First-principles data

Task: estimate the r2SCAN result for Mn2CoPd (P4/mmm).
Answer: log moment slope with log volume 0.26 and hydrostatic bulk modulus 157 GPa

Task: estimate the r2SCAN result for Ba6NiPdAu2 (R3).
Answer: elastic constant (C11) 32.0 GPa, elastic constant (C12) 16.2 GPa, elastic constant (C13) 16.0 GPa, elastic constant (C33) 32.6 GPa, elastic constant (C44) 10.9 GPa and elastic constant (C14) -0.6 GPa

Q: What does r²SCAN+U give for Tl2NiSnO6 (C2)?
A: The energy above hull is 52 meV/atom, the density is 9.25 g/cm³ and the formation energy with spin-orbit coupling is -1.203 eV/atom.

Task: estimate the r²SCAN+rVV10 result for amorphous As30S70 (remark: a learned potential made the glass).
Answer: density 2.779 g/cm³, Young's modulus 12.072 GPa, mean coordination 2.290, mean bond length 2.232 Å and formation energy -0.024 eV/atom

Task: estimate the r2SCAN result for TaAgAu (P4/nmm).
Answer: interband ε2 (3 eV) 13 and interband ε2 (5 eV) 8.2

Task: estimate the r²SCAN+U result for Cs4Fe2O5 (C2/c).
Answer: elastic constant (C46) 6.7 GPa

Q: What does HSE06 give for BaCa3(CO3)4 (R32)?
A: The electronic permittivity is 2.53, the refractive index is 1.59, the birefringence is 0.154, the reflectance below the gap is 0.052 and the electronic polarisability is 21.7 Å³ per formula unit.

Task: estimate the r2SCAN result for Y4NSeS2 (P2/m).
Answer: electrons per atom (filled shells, Y 4d) 1.8, band centre from the Fermi level (filled shells, Y 4d) -3.48 eV, electrons per atom (filled shells, N 2p) 4.2, band centre from the Fermi level (filled shells, N 2p) -3.92 eV, electrons per atom (filled shells, Se 4p) 4.6 and band centre from the Fermi level (filled shells, Se 4p) -5.15 eV